Simulation summary

Q: What does r2SCAN give for SmPdIn (P-62m, hexagonal)?
A: The resistivity rise at 300 K is 0.34 % per K, the resistivity at 77 K is 14 μΩ cm, the resistivity of 8nm wire along best of three axes at 300 K is 48 μΩ cm, the current weighted mean free path at 300 K is 3.7 nm, the Drude lifetime at 300 K is 5.7 fs and the electronic thermal conductivity by Wiedemann Franz at 300 K is 11 W/(m K).

Task: estimate the r2SCAN result for Ni3Ga7 (Im-3m).
Answer: resistivity rise at 300 K 0.36 % per K, resistivity at 77 K 2.7 μΩ cm, resistivity of 8nm wire along best of three axes at 300 K 41 μΩ cm, current weighted mean free path at 300 K 12 nm, Drude lifetime at 300 K 13 fs and electronic thermal conductivity by Wiedemann Franz at 300 K 48 W/(m K)

Q: What does r2SCAN give for Nb2InC MAX phase (P63/mmc)?
A: The resistivity rise at 300 K is 0.40 % per K, the resistivity at 77 K is 2.8 μΩ cm, the resistivity of 8nm wire along best of three axes at 300 K is 33 μΩ cm, the current weighted mean free path at 300 K is 6.5 nm, the Drude lifetime at 300 K is 11 fs and the electronic thermal conductivity by Wiedemann Franz at 300 K is 31 W/(m K).

Q: What does r2SCAN give for SrRh2Sn2 (P4/nmm, tetragonal)?
A: The resistivity rise at 300 K is 0.35 % per K, the resistivity at 77 K is 7.3 μΩ cm, the resistivity of 8nm wire along best of three axes at 300 K is 42 μΩ cm, the current weighted mean free path at 300 K is 6.1 nm, the Drude lifetime at 300 K is 10 fs and the electronic thermal conductivity by Wiedemann Franz at 300 K is 20 W/(m K).

Q: What does r2SCAN give for D022-TiGa3?
A: The resistivity rise at 300 K is 0.37 % per K, the resistivity at 77 K is 1.6 μΩ cm, the resistivity of 8nm wire along best of three axes at 300 K is 28 μΩ cm, the current weighted mean free path at 300 K is 13 nm, the Drude lifetime at 300 K is 18 fs and the electronic thermal conductivity by Wiedemann Franz at 300 K is 61 W/(m K).

Task: estimate the r2SCAN result for Ti2NbSi2 (P4/mbm, tetragonal).
Answer: resistivity rise at 300 K 0.41 % per K, resistivity at 77 K 1.6 μΩ cm, resistivity of 8nm wire along best of three axes at 300 K 33 μΩ cm, current weighted mean free path at 300 K 9.5 nm, Drude lifetime at 300 K 21 fs and electronic thermal conductivity by Wiedemann Franz at 300 K 38 W/(m K)

Q: What does PBEsol + spin-orbit coupling give for LaOsGe3 (I4mm, tetragonal)?
A: The resistivity rise at 300 K is 0.36 % per K, the resistivity at 77 K is 5.6 μΩ cm, the resistivity of 8nm wire along best of three axes at 300 K is 34 μΩ cm, the current weighted mean free path at 300 K is 6.5 nm, the Drude lifetime at 300 K is 11 fs and the electronic thermal conductivity by Wiedemann Franz at 300 K is 22 W/(m K).

Q: What does PBEsol + spin-orbit coupling give for YCuSb2 (P4/nmm, tetragonal)?
A: The resistivity rise at 300 K is 0.35 % per K, the resistivity at 77 K is 3.4 μΩ cm, the resistivity of 8nm wire along best of three axes at 300 K is 36 μΩ cm, the current weighted mean free path at 300 K is 11 nm, the Drude lifetime at 300 K is 11 fs and the electronic thermal conductivity by Wiedemann Franz at 300 K is 40 W/(m K).

Q: What does r2SCAN give for CaMg2Au (Cmcm, orthorhombic)?
A: The resistivity rise at 300 K is 0.36 % per K, the resistivity at 77 K is 2.1 μΩ cm, the resistivity of 8nm wire along best of three axes at 300 K is 23 μΩ cm, the current weighted mean free path at 300 K is 13 nm, the Drude lifetime at 300 K is 17 fs and the electronic thermal conductivity by Wiedemann Franz at 300 K is 57 W/(m K).

Q: What does r2SCAN give for ScZrBi (P4/nmm)?
A: The resistivity rise at 300 K is 0.36 % per K, the resistivity at 77 K is 9.1 μΩ cm, the resistivity of 8nm wire along best of three axes at 300 K is 53 μΩ cm, the current weighted mean free path at 300 K is 3.5 nm, the Drude lifetime at 300 K is 8.8 fs and the electronic thermal conductivity by Wiedemann Franz at 300 K is 14 W/(m K).

Task: estimate the PBEsol + spin-orbit coupling result for D03 Ta3W.
Answer: resistivity rise at 300 K 0.36 % per K, resistivity at 77 K 1.6 μΩ cm, resistivity of 8nm wire along best of three axes at 300 K 16 μΩ cm, current weighted mean free path at 300 K 5.7 nm, Drude lifetime at 300 K 7.3 fs and electronic thermal conductivity by Wiedemann Franz at 300 K 76 W/(m K)

Task: estimate the r2SCAN result for ordered W0.75Mo0.25 (P2/m, monoclinic).
Answer: resistivity rise at 300 K 0.37 % per K, resistivity at 77 K 0.66 μΩ cm, resistivity of 8nm wire along best of three axes at 300 K 11 μΩ cm, current weighted mean free path at 300 K 17 nm, Drude lifetime at 300 K 16 fs and electronic thermal conductivity by Wiedemann Franz at 300 K 140 W/(m K)